First-principles data

K4W2OCl10 [I4/mmm]
functional: r2SCAN+U+rVV10
K/G: 1.85
longitudinal wave speed cL: 3.18 km/s
shear-wave speed cs: 1.78 km/s
Debye velocity: 1.98 km/s
Debye temperature: 200 K
glass limit of κ_lat: 0.43 W m-1 K-1

HfSc4N5 [Immm]
functional: DFT (r2SCAN)
remark: metallic, and in good metals electrons carry most of the heat
K/G: 1.27
longitudinal wave speed cL: 8.62 km/s
shear-wave speed cs: 5.35 km/s
Debye velocity: 5.90 km/s
Debye temperature: 780 K
glass limit of κ_lat: 2.1 W m-1 K-1

CrSbO4 [Cmmm]
functional: r2SCAN+U
K/G: 1.87
longitudinal wave speed cL: 7.91 km/s
shear-wave speed cs: 4.42 km/s
Debye velocity: 4.92 km/s
Debye temperature: 663 K
glass limit of κ_lat: 1.9 W m-1 K-1

Rh6RuNi [P4/mmm]
functional: DFT (r2SCAN)
remark: metallic, and in good metals electrons carry most of the heat
K/G: 1.72
longitudinal wave speed cL: 6.34 km/s
shear-wave speed cs: 3.63 km/s
Debye velocity: 4.03 km/s
Debye temperature: 506 K
glass limit of κ_lat: 1.3 W m-1 K-1